First-principles data

- iridium nickel germanide (Ir7NiGe4) [C2/m, monoclinic]: r2SCAN cell volume (24 atoms) 338.2 Å³
- hafnium niobium nitride (Hf5NbN6) [P-3m1, trigonal]: SCAN cell volume 134.9 Å³, number of atoms in the cell 12
- cesium lanthanum cadmium sulfide (CsLaCdS3) [Cmcm, orthorhombic]: r2SCAN cell volume (Z = 4) 755.0 Å³, volume per atom 31.46 Å³
- rock-salt ZrN [Fm-3m]: OFR2 cell volume (8 atoms) 95.44 Å³
- NaZnBi [P4/nmm]: r2SCAN cell volume (Z = 2) 154.9 Å³
- Hf2 I2 N1 [P-3c1, trigonal]: r2SCAN+rVV10 cell volume 1561 Å³, number of atoms in the cell 70
- scandium iridium oxide (Sc3IrO) [Cmcm, orthorhombic]: r2SCAN cell volume 322.2 Å³, number of formula units Z 4
- yttrium scandium germanide (YSc3Ge2) [P4/nmm, tetragonal]: r2SCAN cell volume 264.5 Å³, number of formula units Z 2
- FePbGe [Ima2]: MACE-MPA-0 (machine-learned potential) cell volume (12 atoms) 223.8 Å³, volume per atom 18.65 Å³
- thallium mercury selenide (Tl2Hg3Se4) [C2/c, monoclinic]: r2SCAN cell volume (Z = 4) 1054 Å³, volume per atom 29.29 Å³
- Ta-Ru-Cu compound Ta3Ru4Cu [Pmmm, orthorhombic]: revTPSS cell volume 118.4 Å³, number of formula units Z 1
- As3 Se1 Th4 [Pmmm, orthorhombic]: r2SCAN+rVV10 cell volume (Z = 1) 213.4 Å³